Task: estimate the HSE06 result for MoTiCAs [P63mc].
Answer: unit cell volume (8 atoms) 103.2 Å³